| formula | space group | system | functional | remark | result |
|---|---|---|---|---|---|
| Cs2HgOH | P21/m | - | r2SCAN+rVV10 | - | reflectance (λ = 450 nm) 4 %; reflectance (λ = 550 nm) 19 %; reflectance (λ = 633 nm) 29 %; reflectance (λ = 650 nm) 29 % |
| monoclinic Sn$_2$Ir$_2$Ba | P2$_1$/c, monoclinic | - | DFT (r2SCAN) | - | enthalpy of formation -0.48 eV atom⁻¹ |
| cubic RuCr$_6$Si | Pm$\bar{3}$, cubic | - | DFT (r2SCAN) | - | stiffness matrix element C$_{11}$ 300 GPa; stiffness matrix element C$_{12}$ 31.8 GPa; stiffness matrix element C$_{44}$ 112 GPa |
| orthorhombic SnNiNd | Pnma, orthorhombic | - | DFT (r2SCAN) | - | unscreened intraband plasma energy 2.83 eV; lowest principal unscreened plasma frequency 2.47 eV; lowest plasmon energy 13.92 eV; total solar absorptance of an opaque surface 51 %; light transmittance τ$_v$ of a 10 nm layer 32 %; spectral width of the hyperbolic regime 0.00 eV |
| cubic SiSn | F$\bar{4}$3m, cubic | - | hybrid DFT (HSE06) | - | energy at which optical absorption first reaches 10 per micrometre 2.078 eV; reflectance (589 nm) 44.54 %; n at 589 nm 4.953; imaginary refractive index (589 nm) 0.534; n at 193 nm 0.823; imaginary refractive index (193 nm) 2.585 |
| orthorhombic IrPaS$_4$ | Cccm, orthorhombic | - | DFT (r2SCAN) | - | electric field gradient V$_{zz}$ at Pa -11.0 ×10²¹ V/m² |
| rhombohedral Bi$_3$CeTl$_3$S$_8$ | R$\bar{3}$m, rhombohedral | - | r2SCAN+rVV10 | - | calculated bandgap 0.50 eV |
| orthorhombic Nb$_3$SiN | Cmcm, orthorhombic | - | DFT (r2SCAN) | - | interband ε$_2$ at 3 eV 16; interband ε$_2$ at 5 eV 8.9 |
| tetragonal CuInS$_2$ (110)/monoclinic LaTaO$_4$ (001) stack, lattice match 2 | - | - | r2SCAN+rVV10 | - | interfacial work of separation 0.971 J/m2; minimum atom–atom distance between film and substrate 2.04 Å; interfacial dipole shift 1.78 eV |
| monoclinic VTe$_2$ | C2/m, monoclinic | - | r2SCAN+rVV10 | - | percent change in lattice parameter a per 1% change in volume 0.09; percentage b-axis strain at 1% volumetric strain 0.11; per cent change in c-axis length for a unit-cell volume change of 1 per cent 0.80 |
| monoclinic HfCs$_2$I$_4$Br$_2$ | C2/m, monoclinic | - | r2SCAN+rVV10 | - | convex hull distance ΔE$_{hull}$ 27 meV per atom; cohesive energy of the solid 3.48 eV atom⁻¹; ρ 5.10 g/cc; SOC-corrected formation energy -1.576 eV atom⁻¹ |
| monoclinic CeTlP$_2$S$_7$ | P2$_1$/c, monoclinic | - | r2SCAN+rVV10 | - | convex hull distance ΔE$_{hull}$ 0.0 meV per atom; cohesive energy of the solid 4.11 eV atom⁻¹; ρ 3.90 g/cc; SOC-corrected formation energy -0.880 eV atom⁻¹ |
| C18H32Cl2N12O4Zn | P-1 | - | r2SCAN+rVV10 | - | convex hull distance ΔE$_{hull}$ 160 meV per atom; cohesive energy of the solid 4.45 eV atom⁻¹; ρ 1.55 g/cc |
| triclinic V$_4$MnO$_{12}$ | P1, triclinic | - | r2SCAN+U | - | density of states effective mass for electrons 7.0 m₀; effective conduction band density of states (300 K) 4.7e+20 cm⁻³; splitting between the lowest CB and the next like-spin CB 0.06 eV; effective mass of a hole (m*$_h$) 12 m₀; hole density-of-states effective mass 13 m₀; hole effective density of states (Nv) at 300 K 1.2e+21 cm⁻³ |
| orthorhombic AlAuPr | Pnma, orthorhombic | - | DFT (r2SCAN) | - | plasma frequency ω$_p$ 3.2 eV; root-mean-square Fermi velocity 0.33 ×10⁶ m/s; ω$_{log}$ 11 meV; coupling-weighted RMS phonon energy 15 meV; product λ⟨ω²⟩ of electron-phonon coupling strength and mean-square phonon energy 160 meV²; median phonon energy weighted by α²F(ω)/ω 9.7 meV |
| Sn₂GeZnS₄ | Pm, #6 | - | GAM | - | m$_h$* (harmonic average over directions) 0.682 m₀ |
| (11$\bar{2}$0) rhombohedral Li$_2$RbSbBr$_6$ surface | R$\bar{3}$, rhombohedral | 10.3 Å thick film | EV93 | - | E$_{vac}$ − E$_{VBM}$ 6.14 eV |
| trigonal Bi$_2$BaO$_6$ | P$\bar{3}$1m, trigonal | K substitutional on Ba, at the chemical potentials of the host's decomposition phases | r2SCAN with HSE06 band edges | - | energy of formation for net charge +1 with the electron chemical potential at the VBM 1.68 eV; energy of formation for net charge 0 with the electron chemical potential at the VBM 2.46 eV; energy of formation for net charge -1 with the electron chemical potential at the VBM 3.40 eV |
| orthorhombic ZnCa$_3$O$_4$ | Cmmm, orthorhombic | - | DFT-PBEsol | - | CBM effective mass 0.34 m₀ |
| monoclinic HgCdSr$_4$As$_4$ | Cm, monoclinic | (001) in-plane biaxial strain of -0.5% | hybrid DFT (HSE06) | - | calculated bandgap 0.87 eV |
| MgIn2SnAs4 | I-42m | - | r2SCAN+rVV10 and r2SCAN | - | Fröhlich coupling constant α for electrons 0.088; electron polaron binding energy E$_p$ 2.5 meV; electron polaron mass 0.052 m₀; hole Fröhlich coupling constant 0.272; E$_b$ (hole polaron) 7.8 meV; average ħω_LO 29 meV |
| La2ZrIrP2O2 | P-4m2 | - | DFT (r2SCAN) | - | calculated bandgap 0.00 eV |
| ScAuGe | P-6m2 | - | DFT (r2SCAN) | - | electric field gradient V$_{zz}$ at Ge 10.3 ×10²¹ V/m²; η$_Q$(Ge) 0.00; absolute value of eQV_zz/h at the germanium nucleus 49.0 MHz; highest pure quadrupole resonance frequency of germanium 8.16 MHz |
| trigonal Ca$_2$SrTe$_3$ | P$\bar{3}$m1, trigonal | - | r2SCAN+rVV10 | - | G 25.8 GPa; Young's modulus of elasticity 63.6 GPa; Poisson's ratio ν 0.23; ρ 4.53 g/cc; hydrostatic bulk modulus 39.9 GPa; A^U 0.69 |
| tetragonal Co$_2$RhZnC | P4/mmm, tetragonal | - | DFT (LDA) | - | density of states within about 0.2 eV of the Fermi energy 0.837 states/eV per atom; spin polarization ratio near the Fermi energy -44.53 %; largest atomic spin magnetic moment 0.428 μ_B |
| monoclinic VCrRbS$_3$ | P2$_1$/m, monoclinic | - | DFT (r2SCAN) | - | CBM effective mass 3.90 m₀ |
| orthorhombic Ni$_2$BaF$_6$ | Pnma, orthorhombic | - | hybrid DFT (HSE06) | - | highest Γ-point phonon frequency without LO–TO splitting (HSE06) 518 cm-1; HSE06 integrated intensity of the strongest infrared band 312 km/mol per formula unit; volume-normalized sum of all IR mode intensities calculated with HSE06 15.61 km/mol per Å³; HSE06-calculated ratio of the strongest infrared line's strength to the summed strength of all lines 16 % |
| SiH glass (atomic ratio Si:H = 78:22, ρ = 2.140 g/cm³) | - | - | r2SCAN+rVV10 | a learned potential made the glass; this method failed its lab check; its conductivities tend to be low | Allen-Feldman thermal conductivity at 300 K 0.595 W/m·K; thermal diffusivity κ/(ρc) at 300 K 0.350 mm²/s |
| AlZn3GaSe6 | R3m | on the lattice of ScZn3GaSe6 | r2SCAN+D3(BJ) | - | average nearest-neighbor distance 2.451 Å; average Al-site bond length (6 nearest neighbors) 2.630 Å |
| CaTi2F10 | C2 | - | hybrid DFT (HSE06) | - | calculated bandgap 6.54 eV |
| L-Mg$_2$NF | - | missing Mg atom | hybrid DFT (HSE06) | - | (−1/−2) CTL above the VBM 1.34 eV; (−1/−2) CTL below the CBM 2.26 eV |
| tetragonal RuNiLaP$_2$ | I$\bar{4}$m2, tetragonal | - | DFT (r2SCAN) | - | La-5d N(E$_F$) per eV per La atom 0.72; La-4f N(E$_F$) per eV per La atom 0.11; Ni-3d N(E$_F$) per eV per Ni atom 0.70; Ru-4d N(E$_F$) per eV per Ru atom 0.88; P-3p N(E$_F$) per eV per P atom 0.35 |